First-principles data

GFN1-xTB (tight binding) gives ordered InP<sub>0.5</sub>As<sub>0.5</sub> (P-4m2) a volume of the conventional unit cell (4 atoms) of 109.0 Å³.
GGA-PBEsol predicts that cubic perovskite BaZrO<sub>3</sub> has a unit cell volume (5 atoms) of 73.16 Å³.
r²SCAN gives ZrNI (P-3m1) a cell volume V of 262.4 Å³ and a number of atoms in the cell of 12.
GGA-PBEsol predicts that SnSi<sub>5</sub> (P2/c) has a conventional cell volume (Z = 2) of 264.7 Å³.
PET-OMAD-S (machine-learned potential) gives Mg3ScB8 (P6/mmm) a conventional cell volume of 114.6 Å³, a number of atoms in the cell of 12 and a volume per atom of 9.554 Å³.
PET-OMat-S (machine-learned potential) gives ZrNiSi (P6<sub>3</sub>mc) a volume of the unit cell (6 atoms) of 92.10 Å³ and a volume per atom of 15.35 Å³.
PET-OMat-S (machine-learned potential) predicts that CoRhAs<sub>2</sub> (Pmn2<sub>1</sub>) has a cell volume V (8 atoms) of 118.6 Å³.
r²SCAN+SOC gives Mg2YAg3 (P4/mmm) a conventional cell volume (Z = 1) of 119.5 Å³.
SG4 predicts that SrLaPt<sub>4</sub> (C2/m) has a unit cell volume of 271.2 Å³, a number of atoms in the cell of 12 and a volume per atom of 22.60 Å³.
r²SCAN gives WOsIr<sub>2</sub> (Cmcm) a unit-cell volume (Z = 4) of 230.6 Å³.
PET-MAD-S 1.6+D3(BJ) (machine-learned potential) gives VNIBr<sub>3</sub> (P-1) a unit-cell volume of 339.8 Å³ and a number of formula units Z of 2.
PET-OMAD-S (machine-learned potential) gives MgCdPt3Si (R3m) a volume of the conventional unit cell (hexagonal axes) of 289.6 Å³ and a number of formula units Z of 3.
r²SCAN predicts that CuSe (F-43m) has a cell volume of 160.7 Å³, a number of atoms in the cell of 8 and a volume per atom of 20.09 Å³.
EAM (force field) predicts that TaW3 (Immm) has a unit-cell volume (8 atoms) of 130.4 Å³.
GGA-PBEsol predicts that TiNi<sub>2</sub>In (Fm-3m) has a unit cell volume (Z = 4) of 220.0 Å³.
r²SCAN+rVV10 gives Ag3Cd3Ga11Te20 (R3) a volume of the conventional unit cell (hexagonal axes, 111 atoms) of 3364 Å³ and a volume per atom of 30.31 Å³.
MACE-MPA-0 (machine-learned potential) predicts that SnGeSi<sub>2</sub>O<sub>8</sub> (C2) has a unit cell volume of 402.2 Å³ and a number of formula units Z of 2.
GGA-PBEsol predicts that Sc<sub>3</sub>Sn<sub>2</sub>N<sub>4</sub> (R-3m) has a volume of the conventional unit cell (hexagonal axes, Z = 3) of 427.6 Å³ and a volume per atom of 15.84 Å³.
GGA-PBEsol predicts that MnPdTi2O6 (R3) has a unit cell volume (hexagonal axes) of 319.6 Å³ and a number of formula units Z of 3.
MACE-MPA-0 (machine-learned potential) predicts that ordered Ta<sub>0.5</sub>Nb<sub>0.5</sub>P<sub>2</sub> (P-1) has a unit-cell volume of 191.3 Å³ and a number of atoms in the cell of 12.
r²SCAN+rVV10 predicts that RbSCN (Cm) has a unit-cell volume of 184.2 Å³ and a number of formula units Z of 2.
GGA-PBEsol predicts that ReCuPt<sub>4</sub>Ga<sub>2</sub> (R-3m) has a unit-cell volume (hexagonal axes, Z = 3) of 346.9 Å³.
r²SCAN predicts that MnRh<sub>12</sub>Ir<sub>3</sub> (P4/mmm) has a conventional cell volume of 221.1 Å³, a number of formula units Z of 1 and a volume per atom of 13.82 Å³.
r²SCAN predicts that ScNiGa (P-62m) has a unit cell volume of 138.8 Å³ and a number of atoms in the cell of 9.